Computed values

Within HSE, cubic TiAuGa (F4̄3m) is found to have a unit-cell volume (Z = 4) of 220.4 Å³ and a volume per atom of 18.36 Å³.

trigonal Hf₂Ag₂N (P3̄m1) was studied in r²SCAN, where its unit-cell volume equals 82.75 Å³ and its number of formula units Z equals 1.

Within HSE, InAl2AsSb2 (Imm2) is found to have a unit-cell volume of 346.1 Å³ and a number of formula units Z of 2.

β-Ga₂O₃ was studied in GGA-PBEsol, where its unit-cell volume (20 atoms) equals 211.6 Å³.

tetragonal PdPt₃Au₂Zn₂ (I4mm) was studied in r²SCAN, where its unit-cell volume equals 243.2 Å³ and its number of formula units Z equals 2.

Within r²SCAN+rVV10, spinel CdCr2Se4 (Fd-3m) is found to have a unit-cell volume (56 atoms) of 1247 Å³.

trigonal NbSi₂C₃ (P3m1) was studied in SevenNet-0 (machine-learned potential), where its unit-cell volume (Z = 2) equals 140.6 Å³.

monoclinic W₃MoS₄O₄ (Pm) was studied in BEEF-vdW, where its unit-cell volume equals 191.6 Å³ and its number of formula units Z equals 1.

Within r²SCAN, rhombohedral CsInO₂ (R3̄m) is found to have a unit-cell volume (hexagonal axes, 12 atoms) of 204.0 Å³ and a volume per atom of 17.00 Å³.

Within r²SCAN, hexagonal SmPdAl (P6̄2m) is found to have a unit-cell volume (9 atoms) of 184.9 Å³.

orthorhombic Pb₂HfNbO₆ (Pmm2) was studied in MACE-MPA-0 (machine-learned potential), where its unit-cell volume equals 144.6 Å³, its number of atoms in the cell equals 10 and its volume per atom equals 14.46 Å³.

Within r²SCAN+D3(BJ), trigonal InGa₂TeSe₂ (P3m1) is found to have a unit-cell volume of 336.8 Å³ and a number of atoms in the cell of 12.